First-principles data

Task: estimate the r2SCAN+rVV10, harmonic result for rhombohedral SnP3 (R-3m) (element: Sn).
Answer: ratio of the lowest phonon gap's upper edge to its lower (1 if there is no gap) by r2SCAN 1.36, zero-point energy by r2SCAN 43.0 meV per atom, vibrational entropy at 298 K by r2SCAN 112.4 J/(mol K), mean frequency of Sn's vibrations by r2SCAN 110 cm⁻¹, mean force constant of Sn by r2SCAN 104 N/m and root-mean-square displacement of Sn along one axis at 0 K by r2SCAN 0.039 Å

Q: What does r2SCAN, harmonic give for orthorhombic LiInS2?
A: The ratio of the lowest phonon gap's upper edge to its lower (1 if there is no gap) by r2SCAN is 1.29, the zero-point energy by r2SCAN is 43.0 meV per atom and the vibrational entropy at 298 K by r2SCAN is 114.0 J/(mol K).

Task: estimate the r2SCAN, harmonic result for NbMnGe (P-62m).
Answer: ratio of the lowest phonon gap's upper edge to its lower (1 if there is no gap) by r2SCAN 1, zero-point energy by r2SCAN 36.0 meV per atom and vibrational entropy at 298 K by r2SCAN 87.6 J/(mol K)

Q: What does r2SCAN+rVV10, harmonic give for hexagonal CdTe?
A: The ratio of the lowest phonon gap's upper edge to its lower (1 if there is no gap) by r2SCAN is 1, the zero-point energy by r2SCAN is 18.7 meV per atom and the vibrational entropy at 298 K by r2SCAN is 95.4 J/(mol K).
As measured, CdTe (F-43m) has a standard entropy of 100 J/(mol K) (single crystal, 298 K).